Calculated properties

AlV2O4 [P4122]
functional: r2SCAN+U
total spin moment per formula unit: 0.00 μB

ThOSe [P4/nmm]
functional: GGA-PBE
total spin moment per formula unit: 0.00 μB

Ti5Au4C4 [R-3m]
functional: r²SCAN
total spin moment per formula unit: 0.00 μB

FeCo2Pd [P4mm]
functional: AM05+SOC
remark: another spin order may be lower
total spin moment per formula unit: 6.38 μB

Ti3GeC [Cmcm]
functional: r²SCAN
total spin moment per formula unit: 0.00 μB

GdTiO3 [Pnma]
functional: r²SCAN
total spin moment per formula unit: 6.0 μB

Y6CrSi2S14 [P1]
functional: r²SCAN
total spin moment per formula unit: 0.00 μB

RuCo2Ni3Al6 [P2/m]
functional: BLYP
remark: another spin order may be lower
total spin moment per formula unit: 0.62 μB

CsNa2MoF6 [P21/c]
functional: r2SCAN+U
total spin moment per formula unit: 3.0 μB

dwornikite (NiSO4·H2O)
functional: revPBE
remark: in its own antiferromagnetic order
total spin moment per formula unit: 0.00 μB

Cs5B2C4 [C2221]
functional: r2SCAN+rVV10
total spin moment per formula unit: 0.00 μB

Sr2MnO3 [C2/m]
functional: GGA-PBEsol
remark: another spin order may be lower
total spin moment per formula unit: 3.19 μB